Computed values

Zr2SnS2Se4 in C2 / rVV10 / conventional cell volume: 463.3 Å³ / number of atoms in the cell: 18
Al2GeO5 in I41/amd / DFT-r2SCAN / conventional cell volume (32 atoms): 342.7 Å³ / volume per atom: 10.71 Å³
Re3VC in P63/mmc / DFT-r2SCAN / cell volume V (Z = 4): 250.4 Å³
TiMnCl6 in R-3 / DFT-PBEsol / conventional cell volume (hexagonal axes, 24 atoms): 519.4 Å³ / volume per atom: 21.64 Å³
zirconium silicate (ZrSiO4) in P4/nbm / rigid-ion Morse (force field) / volume of the conventional unit cell (Z = 2): 118.4 Å³
InCuAg2 in Pmm2 / DFT-PBEsol / volume of the conventional unit cell: 66.25 Å³ / number of atoms in the cell: 4 / volume per atom: 16.56 Å³
MgTl2F4 in I4/mmm / DFT-r2SCAN / unit cell volume: 228.4 Å³ / number of formula units Z: 2
NbNiGe in P4/nmm / DFT-r2SCAN / volume of the unit cell: 85.48 Å³ / number of formula units Z: 2 / volume per atom: 14.25 Å³
Ni3RuTaTi in R3m / HSEsol / volume of the unit cell (hexagonal axes): 230.9 Å³ / number of formula units Z: 3
Al3CuNi2 in Cmmm / MACE-MPA-0 (machine-learned potential) / conventional cell volume: 147.4 Å³ / number of atoms in the cell: 12 / volume per atom: 12.28 Å³
CrRb2F6 in P-3m1 / r2SCAN+rVV10 / conventional cell volume: 135.6 Å³ / number of formula units Z: 1 / volume per atom: 15.07 Å³
HfCuLa3Se7 in P63 / DFT-r2SCAN / unit cell volume (24 atoms): 646.1 Å³
AgAlO2 in Pna21 / DFT-r2SCAN / volume of the unit cell (Z = 4): 203.7 Å³
thallium magnesium chloride (TlMgCl3) in Pnma / r2SCAN+rVV10 / cell volume V (20 atoms): 481.4 Å³
Ta5Fe in P4/mmm / r2SCAN+rVV10 / unit cell volume: 100.2 Å³ / number of atoms in the cell: 6
Mo4Ti3 in I4/mmm / optPBE-vdW / cell volume: 226.1 Å³ / number of formula units Z: 2
PtSn3Se8 in P-3m1 / r2SCAN+rVV10 / conventional cell volume: 301.1 Å³ / number of atoms in the cell: 12
NbCs2SeCl5 in I4mm / DFT-HSE06 / unit cell volume (18 atoms): 604.8 Å³
hexagonal GST in P-3m1 / r2SCAN+rVV10 / conventional cell volume: 268.7 Å³ / number of atoms in the cell: 9
Mg7WBe8Si16P32 in I-4 / DFT-r2SCAN / conventional cell volume (Z = 2): 2394 Å³
TaFr2Br6 in Fm-3m / r2SCAN+rVV10 / conventional cell volume: 1262 Å³ / number of atoms in the cell: 36
MoZrGeSi3 in Amm2 / DFT-PBEsol / unit cell volume (Z = 2): 180.8 Å³
BeCaB2O5 in P21/c / DFT-r2SCAN / volume of the unit cell: 326.9 Å³ / number of formula units Z: 4
ZrLa2CaO6 in R3 / DFT-r2SCAN / unit-cell volume (hexagonal axes, 30 atoms): 450.0 Å³ / volume per atom: 15.00 Å³